First-principles data

Formula, Symmetry, Case, Method, Result
Pt9MgAl2, No. 164, -, r2SCAN, softest optical mode frequency at q = 0 (negative if unstable) 32.18 cm⁻¹
Au3Ag2, No. 139, -, HSE06, softest optical mode frequency at q = 0 (negative if unstable) 45.16 cm⁻¹
LaZnAs, No. 156, -, SevenNet-0 (machine-learned potential), softest optical mode frequency at q = 0 (negative if unstable) 61.04 cm⁻¹
TaAu5, No. 123, -, PBEsol, softest optical mode frequency at q = 0 (negative if unstable) 42.91 cm⁻¹; electron mean free path λ (300 K) 10.92 nm
TiMoS4, No. 160, -1.6% uniaxial strain along [1-100], rVV10, softest optical mode frequency at q = 0 (negative if unstable) 29.59 cm⁻¹
SrCuBiS3, No. 63, -, MACE-MPA-0 (machine-learned potential), softest optical mode frequency at q = 0 (negative if unstable) 25.16 cm⁻¹
C5H6O2, No. 14, -, PET-OMAD-S+D3(BJ) (machine-learned potential), softest optical mode frequency at q = 0 (negative if unstable) 22.89 cm⁻¹
NbW3, Immm, -, SevenNet-0 (machine-learned potential), softest optical mode frequency at q = 0 (negative if unstable) 79.25 cm⁻¹
Ga8TeSe7, P3m1, -1.5% uniaxial strain along [11-20], rVV10, softest optical mode frequency at q = 0 (negative if unstable) 11.60 cm⁻¹
SbNbO4, No. 36, "+1.6% biaxial strain in the (001) plane, other dimensions held", r2SCAN, softest optical mode frequency at q = 0 (negative if unstable) 55.65 cm⁻¹
MoCuAl4, P4/mmm, -, PBEsol, softest optical mode frequency at q = 0 (negative if unstable) 150.0 cm⁻¹; phonon resistivity ρph perpendicular to c at T = 300 K 23.31 uOhm cm; ρph(300 K) along c 23.66 uOhm cm; λep 0.414; electron mean free path λ (300 K) 6.784 nm
Mg2LaBiO6, No. 146, -, MACE-MPA-0 (machine-learned potential), softest optical mode frequency at q = 0 (negative if unstable) 112.6 cm⁻¹
ordered RbNaS0.5Te0.5, No. 99, -, PBEsol, "softest optical mode frequency at q = 0 (negative if unstable) 49.06 cm⁻¹; average electronic part of the relative permittivity 4.061; direction-averaged lattice contribution to the thermal conductivity at 300 K 0.840 W/mK; κL perpendicular to c at 300 K 0.926 W/mK; c-axis component of the lattice thermal conductivity tensor at 300 K 0.667 W/mK; mean phonon thermal conductivity κph at 300 K, excluding phonon-isotope scattering 0.842 W/mK"
CuI, P-3m1, -, rVV10, softest optical mode frequency at q = 0 (negative if unstable) 29.41 cm⁻¹
HgMn3SeTe3, No. 156, on the lattice of HgZn3SeTe3, PET-OMat-S (machine-learned potential), softest optical mode frequency at q = 0 (negative if unstable) 12.71 cm⁻¹
Na2LiTlI4, No. 65, +1% biaxial strain in the (010) plane, PBEsol, softest optical mode frequency at q = 0 (negative if unstable) 31.41 cm⁻¹; average electronic part of the relative permittivity 4.380; zero-frequency electronic refractive index (directional average) 2.093
cubic Laves phase TiCr2, -, +3% biaxial strain in the (001) plane, MACE-MPA-0 (machine-learned potential), softest optical mode frequency at q = 0 (negative if unstable) 169.9 cm⁻¹
ordered Sn0.25Ge0.625Si0.125, No. 156, -3% uniaxial strain along [0001], r2SCAN, softest optical mode frequency at q = 0 (negative if unstable) 41.94 cm⁻¹
L12 Ni3Al, -, +0.8% biaxial strain in the (001) plane, PBEsol, softest optical mode frequency at q = 0 (negative if unstable) 208.3 cm⁻¹
Ga7P2Bi2Sb3, No. 160, -, PBEsol, softest optical mode frequency at q = 0 (negative if unstable) 23.07 cm⁻¹
Mg4SnS3Se2, No. 44, -, PBEsol, softest optical mode frequency at q = 0 (negative if unstable) 69.55 cm⁻¹
ZrPtAg, No. 107, -, HSE06, softest optical mode frequency at q = 0 (negative if unstable) 114.8 cm⁻¹
ordered InAs0.75Sb0.25, No. 160, -1.5% biaxial strain in the (0001) plane, N12, softest optical mode frequency at q = 0 (negative if unstable) 31.45 cm⁻¹
MgPb3Sn2Te6, No. 156, -, PET-OMat-S (machine-learned potential), softest optical mode frequency at q = 0 (negative if unstable) 22.14 cm⁻¹
Ag2H6N2IBr, No. 6, -, PBEsol, softest optical mode frequency at q = 0 (negative if unstable) 30.50 cm⁻¹; average electronic part of the relative permittivity 4.040; zero-frequency electronic refractive index (directional average) 2.010
Al5N2P2Sb, R3m, +1.5% uniaxial strain along [11-20], PBEsol, softest optical mode frequency at q = 0 (negative if unstable) 41.93 cm⁻¹
Zr2Ni2Sn, No. 65, "+1.5% biaxial strain in the (010) plane, other dimensions held", SevenNet-l3i5 (machine-learned potential), softest optical mode frequency at q = 0 (negative if unstable) 57.87 cm⁻¹
SbAsN6, No. 146, +1% uniaxial strain along [11-20], PBEsol, softest optical mode frequency at q = 0 (negative if unstable) 120.6 cm⁻¹
SrCa2Ga4, No. 71, +1.2% biaxial strain in the (001) plane, HSE06, softest optical mode frequency at q = 0 (negative if unstable) 66.06 cm⁻¹
MgHg2Te3, Cmc21, -, PBEsol, softest optical mode frequency at q = 0 (negative if unstable) 20.13 cm⁻¹
In2GaAsP2, No. 8, -, PBEsol, softest optical mode frequency at q = 0 (negative if unstable) 35.48 cm⁻¹
Ru4CoAl5, P4/mmm, -, PBEsol, softest optical mode frequency at q = 0 (negative if unstable) 87.43 cm⁻¹; phonon resistivity ρph perpendicular to c at T = 300 K 8.261 uOhm cm; ρph(300 K) along c 14.07 uOhm cm; λep 0.307; electron mean free path λ (300 K) 8.675 nm